* ScLuLa2O6 (R3): DFT (r2SCAN) net moment 0.0 μB/atom
* TaPbBrF6 (Cm): DFT (r2SCAN) net moment 0.0 μB/atom
* CaNiC2O6 (R-3): r²SCAN+U net moment 0.2 μB/atom
* NbNaN2 (R-3m): DFT (r2SCAN) net moment 0.0 μB/atom
* AuMgGd (P-62m): DFT (PBE) net moment 0.0 μB/atom
* PbPt4Sb3 (Imm2): DFT (r2SCAN) net moment 0.0 μB/atom
* Sm8Sr2S9F10 (I4/mmm): DFT (r2SCAN) (remark: 4f moments left out) net moment 0.0 μB/atom
* CuLaP (P63/mmc): DFT (r2SCAN) net moment 0.0 μB/atom